Calculated properties

## La2Ni2I [P-6m2]
r2SCAN+rVV10 results
main component V$_{zz}$ of the EFG tensor at La: -2.40 ×10²¹ V/m²
EFG asymmetry parameter η at the La site: 0.00
modulus of the lanthanum nuclear quadrupole coupling e²Qq/h: 11.9 MHz
maximum lanthanum nuclear quadrupole resonance (NQR) frequency: 2.56 MHz
main component V$_{zz}$ of the EFG tensor at I: 11.2 ×10²¹ V/m²
EFG asymmetry parameter η at the I site: 0.00

## hexagonal Ir$_6$CrMo [#187]
r2SCAN results
real part of the dielectric function at 633 nm: 14
imaginary relative permittivity (2nk) at 633 nm: 38

## rhombohedral HgNa$_6$F$_{12}$ [#148]
HSE06 results
highest Hg on-site moment magnitude within atom-centered spheres: 0.59 μ_B
highest F on-site moment magnitude within atom-centered spheres: 0.34 μ_B

## LiVIrGa [F-43m]
r2SCAN results
vanadium 3d occupation number per atom: 3.9
V 3d-band center vs. VBM (occupied states): -1.86 eV
iridium 5d occupation number per atom: 8.0
Ir 5d-band center vs. VBM (occupied states): -3.39 eV
gallium 4s occupation number per atom: 1.2
Ga 4s-band center vs. VBM (occupied states): -7.36 eV